Simulation summary

Calculations on Tl4PuCl7 [C2/m] with r2SCAN+rVV10 shifted to the HSE06 gap yield a refractive index n for 589 nm light polarised at 18° to the c axis of 1.87, a refractive index along the b axis at 589 nm of 1.90 and a n(589 nm) at 31° from the a axis of 1.92.
Calculations on Cs2Rh3S4 [Fmmm] with r2SCAN+rVV10 shifted to the HSE06 gap yield a na(589 nm) of 3.25, a refractive index along the b axis at 589 nm of 3.24 and a refractive index for 589 nm light polarised parallel to the c-axis of 2.59.
Calculations on Co2VS3 [P2_1/m] with r2SCAN+rVV10 shifted to the HSE06 gap yield a refractive index n for 589 nm light polarised at 24° to the c axis of 3.81, a n(589 nm) at 15° from the a axis of 3.56 and a refractive index along the b axis at 589 nm of 3.82.
Calculations on MgNi2O4 [Cm] with r2SCAN+U shifted to the HSE06 gap yield a refractive index n for 589 nm light polarised at 8° to the c axis of 2.92, a refractive index along the b axis at 589 nm of 3.02 and an index of refraction at 589 nm approximately perpendicular to the bc-plane of 3.42.
With r2SCAN shifted to the HSE06 gap, we obtain for Li3Mn2TaS6 [C2/m] a na(589 nm) of 3.29, a refractive index along c* at a wavelength of 589 nm of 3.08 and a refractive index along the b axis at 589 nm of 3.72.
With r2SCAN+rVV10 shifted to the HSE06 gap, we obtain for C12H16N2O [P-1] a RI at 589 nm (vibration direction 30° from b) of 1.65, a n(589 nm) at 15° from the a axis of 1.77 and a refractive index n for 589 nm light polarised at 28° to the c axis of 1.95.
With r2SCAN shifted to the HSE06 gap, we obtain for CdO [P4_2/mnm] a refractive index at 589 nm (E ⊥ c) of 2.15 and a refractive index for 589 nm light polarised parallel to the c-axis of 2.08. Measurements on CdO (phase not stated) find a refractive index of 2.49 (lithium light).
With r2SCAN shifted to the HSE06 gap with spin–orbit coupling, we obtain for K3NaNp2O9 [P-3m1] a refractive index at 589 nm (E ⊥ c) of 2.15 and a refractive index for 589 nm light polarised parallel to the c-axis of 2.17.
Calculations on CsMnCr2O8 [P-1] with r2SCAN+U shifted to the HSE06 gap yield a refractive index n for 589 nm light polarised at 14° to the c axis of 2.11, a n(589 nm) at 50° from the a axis of 2.15 and a RI at 589 nm (vibration direction 19° from b) of 2.18.
With r2SCAN shifted to the HSE06 gap, we obtain for BaMgSi [Pnma] a na(589 nm) of 4.32, a refractive index along the b axis at 589 nm of 3.80 and a refractive index for 589 nm light polarised parallel to the c-axis of 4.10.
With r2SCAN shifted to the HSE06 gap, we obtain for Ag5In2F12 [C2/m] a n(589 nm) at 10° from the a axis of 1.68, a refractive index along the b axis at 589 nm of 2.07 and a refractive index n for 589 nm light polarised at 40° to the c axis of 2.31.
With r2SCAN+rVV10 shifted to the HSE06 gap, we obtain for Ba2SnS4 [P21/m] a refractive index along the b axis at 589 nm of 2.28, a refractive index at 589 nm normal to the bc plane of 2.30 and a refractive index for 589 nm light polarised parallel to the c-axis of 2.34.
Calculations on Sr4ZnRe2O12 [R-3m] with r2SCAN shifted to the HSE06 gap yield a refractive index at 589 nm (E ⊥ c) of 2.40 and a refractive index for 589 nm light polarised parallel to the c-axis of 2.35.
With r2SCAN+U+rVV10 shifted to the HSE06 gap, we obtain for K3Mo2Cl9 [P6_3/m] a refractive index at 589 nm (E ⊥ c) of 1.88 and a refractive index for 589 nm light polarised parallel to the c-axis of 1.92.
Calculations on BiF5 [C2/c] with r2SCAN+rVV10 shifted to the HSE06 gap yield a refractive index n for 589 nm light polarised at 44° to the c axis of 1.57, a refractive index along the b axis at 589 nm of 1.66 and a n(589 nm) at 29° from the a axis of 1.69.
Calculations on TlBS3 [P2_1/c] with r2SCAN shifted to the HSE06 gap yield a na(589 nm) of 2.49, a refractive index along the b axis at 589 nm of 2.55 and a refractive index along c* at a wavelength of 589 nm of 2.68.
Calculations on TlGaUBr6 [P-31c] with r2SCAN+U shifted to the HSE06 gap yield a refractive index at 589 nm (E ⊥ c) of 2.03 and a refractive index for 589 nm light polarised parallel to the c-axis of 1.95.
With r2SCAN+rVV10 shifted to the HSE06 gap, we obtain for In2AlAs3 [I-4m2] a refractive index at 589 nm (E ⊥ c) of 3.61 and a refractive index for 589 nm light polarised parallel to the c-axis of 3.64.
Calculations on NiV2O6 [P4_2/mnm] with r2SCAN+U shifted to the HSE06 gap yield a refractive index at 589 nm (E ⊥ c) of 4.00 and a refractive index for 589 nm light polarised parallel to the c-axis of 3.88.
With r2SCAN+U shifted to the HSE06 gap, we obtain for Li2SrMnCl6 [R3] a refractive index at 589 nm (E ⊥ c) of 1.74 and a refractive index for 589 nm light polarised parallel to the c-axis of 1.73.
With r2SCAN shifted to the HSE06 gap, we obtain for SrNb(PO4)2 [C2/m] a refractive index n for 589 nm light polarised at 24° to the c axis of 1.74, a principal refractive index at 589 nm approximately along b* of 1.77 and a n(589 nm) at 28° from the a axis of 1.81.
Calculations on Na2MnI2Br2 [Cmmm] with r2SCAN+U+rVV10 shifted to the HSE06 gap yield a na(589 nm) of 1.94, a refractive index along the b axis at 589 nm of 1.91 and a refractive index for 589 nm light polarised parallel to the c-axis of 1.96.
With r2SCAN+rVV10 shifted to the HSE06 gap, we obtain for CsCuNpS3 [Cmcm] a na(589 nm) of 2.94, a refractive index along the b axis at 589 nm of 2.30 and a refractive index for 589 nm light polarised parallel to the c-axis of 2.99.
With r2SCAN shifted to the HSE06 gap, we obtain for Sc2Se3 [R-3c] a refractive index at 589 nm (E ⊥ c) of 3.27 and a refractive index for 589 nm light polarised parallel to the c-axis of 3.46.
With r2SCAN+rVV10 shifted to the HSE06 gap, we obtain for RbBiCuCl6 [C2] a refractive index n for 589 nm light polarised at 33° to the c axis of 1.80, a refractive index along the b axis at 589 nm of 1.92 and a n(589 nm) at 39° from the a axis of 1.92.
Calculations on K(UO2)2(C2O4)2(OH)·2H2O [P2_1/m] with r2SCAN+U shifted to the HSE06 gap yield a refractive index along the b axis at 589 nm of 1.63, a n(589 nm) at 40° from the a axis of 1.65 and a refractive index n for 589 nm light polarised at 31° to the c axis of 1.73.
Calculations on C5H7ClNO4PZn [P2_1/c] with r2SCAN+rVV10 shifted to the HSE06 gap yield a refractive index n for 589 nm light polarised at 50° to the c axis of 1.59, a refractive index along the b axis at 589 nm of 1.74 and a n(589 nm) at 32° from the a axis of 1.78.
Calculations on Ba2Ag2SeSF2 [P4mm] with r2SCAN shifted to the HSE06 gap yield a refractive index at 589 nm (E ⊥ c) of 2.41 and a refractive index for 589 nm light polarised parallel to the c-axis of 2.33.
With r2SCAN+rVV10 shifted to the HSE06 gap, we obtain for TmI3 [C2/m] a refractive index along c* at a wavelength of 589 nm of 2.14, a na(589 nm) of 2.19 and a refractive index along the b axis at 589 nm of 2.19.